Computed values

r2SCAN+rVV10 gives InSBr (space group P3m1) a relaxation strain of the exfoliated layer of 0.0 %, a basal spacing of the crystal of 6.15 Å and a shortest distance between atoms in adjacent layers of 3.82 Å.